crystal & symmetry & functional & result \\
\hline
PdScSi & P$\bar{6}$m2, No. 187 & r2SCAN & unit cell volume (6 atoms) 99.40 Å³ \\
Pd$_3$W & P6$_3$/mmc, No. 194 & HSE06 & cell volume (Z = 2) 117.9 Å³; volume per atom 14.74 Å³ \\
full-Heusler SnNbNi$_2$ & - & r2SCAN & cell volume 232.5 Å³; number of formula units Z 4 \\
Al$_2$PSb & Pmc2$_1$, No. 26 & MACE-MPA-0 (machine-learned potential) & cell volume V 198.4 Å³; number of formula units Z 2; volume per atom 24.80 Å³ \\
WO2I2 & I4/mmm & PBE & cell volume V 269.7 Å³; number of atoms in the cell 10; volume per atom 26.97 Å³ \\
PtZn2Cu4 & I4/mmm & r2SCAN+SOC & cell volume V 194.7 Å³; number of formula units Z 2 \\
Y$_2$Cl$_3$ (diyttrium trichloride) & C2/m, No. 12 & r2SCAN+D4 & unit cell volume 517.8 Å³; number of atoms in the cell 20 \\
ZrTa5C6 & Cmmm & r2SCAN & volume of the conventional unit cell 274.0 Å³; number of formula units Z 2 \\
SnZnZr$_6$ & Pm$\bar{3}$, No. 200 & r2SCAN & conventional cell volume (Z = 1) 172.8 Å³ \\
CdO (cadmium monoxide) & Fm$\bar{3}$m, No. 225 & SCAN & unit-cell volume 103.8 Å³; number of formula units Z 4; volume per atom 12.97 Å³ \\
V$_2$NiTe$_4$ & C2/m, No. 12 & HSE12 & unit-cell volume 289.8 Å³; number of formula units Z 2 \\
TlFeO4C & P2_1/c, No. 14 & r2SCAN+U & unit-cell volume (28 atoms) 377.4 Å³ \\